KNaBe2F6 [C2/c]
functional: r2SCAN
electron mass (at 25° from c): 0.59 m_e
electron mass (across that direction): 0.61 m_e